DFT results

compound & symmetry & method & result \\
\hline
orthorhombic CaRhO₃ & Pnma & r²SCAN & cell volume V (60 atoms) 669.0 Å³ \\
LiGaH4 & I41/a & r²SCAN & cell volume V (Z = 4) 234.7 Å³ \\